Computed values

CuPt-ordered GaP0.5As0.5 (R3m, #160) by PBE => volume of the unit cell (hexagonal axes) 266.9 Å³, number of atoms in the cell 12
vacancy-ordered double perovskite Rb2ZrCl6 (Fm-3m) by r²SCAN+rVV10 => volume of the unit cell (Z = 4) 1016 Å³, volume per atom 28.22 Å³
ScMnC2 (R-3m, #166) by SevenNet-0 (machine-learned potential) (remark: doubtful: it relaxed to a cell whose proportions differ from the given one's by over 8%) => volume of the unit cell (hexagonal axes) 117.5 Å³, number of formula units Z 3, volume per atom 9.791 Å³
Nb5Si3 (I4/mcm) by r2SCAN => volume of the unit cell (Z = 4) 515.2 Å³
BiSb2Se4 (Cmcm) by r²SCAN+rVV10 => volume of the unit cell 764.7 Å³, number of formula units Z 4, volume per atom 27.31 Å³
CsNaMg2As2 (P4mm, #99) by r²SCAN+rVV10 => volume of the unit cell 171.3 Å³, number of formula units Z 1, volume per atom 28.55 Å³
TiMoN2 (P-3m1, #164) by LDA => volume of the unit cell 37.79 Å³, number of formula units Z 1, volume per atom 9.447 Å³
scheelite-type BaMoO4 by r2SCAN => volume of the unit cell (24 atoms) 406.3 Å³
Na4SiGeS4O2 (Cm, #8) by SevenNet-l3i5 (machine-learned potential) => volume of the unit cell (24 atoms) 510.3 Å³
15R-ZnS by Stillinger-Weber (force field) => volume of the unit cell (hexagonal axes, 30 atoms) 592.4 Å³
ordered Hf0.5Zr0.5V5 (C2/m, #12) by r2SCAN => volume of the unit cell (24 atoms) 355.1 Å³
RuPdNi2Si4 (Pm) by SevenNet-l3i5 (machine-learned potential) (remark: doubtful: it relaxed to a cell whose proportions differ from the given one's by over 8%) => volume of the unit cell (8 atoms) 106.7 Å³, volume per atom 13.33 Å³
Hf4Co7Ge6 (Im-3m) by PBE => volume of the unit cell (34 atoms) 483.2 Å³
Li2ZnSnTe4 (I-4, #82) by r2SCAN => volume of the unit cell 505.3 Å³, number of atoms in the cell 16, volume per atom 31.58 Å³
B2AsSb (P-4m2) by PET-OMAD-S (machine-learned potential) => volume of the unit cell (Z = 1) 62.57 Å³
Ge7C (P3m1) by PET-OMat-S (machine-learned potential) => volume of the unit cell 167.0 Å³, number of atoms in the cell 8